We ran r²SCAN on CoRh$_3$Zn$_2$ [P4/mmm] and found that its V/N is 13 Å³/atom.

When YMgRhAu [F-43m] is calculated with r²SCAN, the closest Mg–Rh contact distance is 2.91 Å, the closest Y–Au contact distance is 2.91 Å and the closest Y–Rh contact distance is 2.91 Å.

When Cu$_2$HfIn [Fm-3m] is calculated with r²SCAN, the ΔH$_f$ is -0.2 eV per atom.

When the (110) surface of Hf3ZnN [Pm-3m] is calculated with r²SCAN, the work function is 3.0 eV.